DFT results

| formula | method | lowest q = 0 optical phonon frequency ν_opt (minus sign if imaginary) [cm-1] |
|---|---|---|
| quartz-type aluminum arsenate | DFT (r2SCAN) | 49.00 |